r2SCAN meta-GGA run on KAs4O6Br (space group P6/mmm), O 1s core level, reference: IrO2, in space group 136 finished: BE relative to the VBM = 530.01 eV, core-level shift = 0.01 eV, initial-state BE shift = -1.62 eV, screening contribution to the core-level shift = 1.62 eV
r2SCAN meta-GGA run on Y2NiGa12 (space group P4/nbm) finished: heat of formation = -0.40 eV atom⁻¹
r2SCAN meta-GGA run on chalcopyrite CaGeN2 (110) surface, outermost layer N, subsurface CaGe, from the bulk band edges finished: surface electron affinity = 1.19 eV
r2SCAN meta-GGA run on Ag2InAlO4 (space group P-3m1), absolute temperature 600 K finished: Λ_median of heat-carrying phonons = 16 nm, median group velocity of heat-carrying phonons = 3.4 km s⁻¹, median heat-carrier lifetime = 5.3 ps